Calculated properties

chromium antimony triselenide [Pnma]
functional: r2SCAN+rVV10 and PBEsol+U
electronic dielectric constant: 16.2
ε_ionic: 18.1
real part of the refractive index: 4.03
optical anisotropy Δn: 0.250
below-gap reflectance: 0.363
electronic polarizability volume: 23.4 Å³ per formula unit

(121) Mg₈PtCd₇Sn₁₆P₃₂ surface [P4̄]
functional: r2SCAN meta-GGA
surface formation energy: 0.8 J m-2

C₆H₅Cl₂N [P2₁/c]
functional: r2SCAN+rVV10
CBM effective mass: 5.50 m0

Ba₂PbYCu₃O₇ [Cm]
functional: HSE06 hybrid DFT
magnitude of the largest Cu magnetic moment within atomic spheres: 0.67 μB

FePtSe [P3̄m1]
functional: rev-vdW-DF2
total magnetic moment per atom: 0.6 μB per atom

(101) Ti₃GeO₈ surface [C222]
functional: r2SCAN meta-GGA
surface formation energy: 0.8 J m-2

BaCu(CO₃)F₂ [P6₃/m]
functional: r2SCAN+U
on-site magnetic moment m_Cu: 0.76 μB
on-site magnetic moment m_F: 0.06 μB

germanium disulphide [Pmc2₁]
functional: DD-r2SCANH with spin-orbit coupling
calculated band gap: 3.0 eV
experimental value: GeS2 (phase not stated): band gap = 3.4 eV